Task: estimate the DFT (r2SCAN) result for TiP2 (titanium diphosphide) [#62].
Answer: unit cell volume 170.5 Å³ and number of formula units Z 4

Task: estimate the r²SCAN+rVV10 result for IrLaBa [#166].
Answer: unit cell volume (hexagonal axes, Z = 6) 679.0 Å³

Task: estimate the r²SCAN+rVV10 result for TePI [P3m1].
Answer: unit-cell volume (Z = 1) 89.48 Å³

Q: What does DFT (r2SCAN) give for In3BP3As [#8]?
A: The cell volume is 357.0 Å³ and the number of formula units Z is 2.

Task: estimate the DFT (LDA) result for NiBiTe [Pmn21].
Answer: conventional cell volume (Z = 2) 131.2 Å³ and volume per atom 21.86 Å³

Q: What does DFT (r2SCAN) give for Zr3CTe [Cmcm]?
A: The unit cell volume is 377.2 Å³ and the number of formula units Z is 4.

Task: estimate the r²SCAN+rVV10 result for TiHg3O2F6 [#166].
Answer: cell volume (hexagonal axes, Z = 3) 510.5 Å³

Q: What does optB88-vdW give for Zn3Hg3Se4Te2 [#8]?
A: The volume of the conventional unit cell is 702.5 Å³ and the number of atoms in the cell is 24.

Q: What does r²SCAN+rVV10 give for Ca3PCl3 [#221]?
A: The volume of the conventional unit cell is 180.8 Å³ and the number of formula units Z is 1.

Task: estimate the DFT (LDA) result for Mo2HfTaP4 [#25].
Answer: conventional cell volume (8 atoms) 120.4 Å³ and volume per atom 15.05 Å³

Task: estimate the DFT (PBE) result for PtNi2Si6 [P-3m1].
Answer: cell volume V 130.4 Å³ and number of formula units Z 1

Q: What does MACE-MPA-0 (a learned potential that was trained on PBE), at its own relaxed structure and not DFT's give for KH [Fm-3m]?
A: The conventional cell volume (Z = 4) is 181.1 Å³.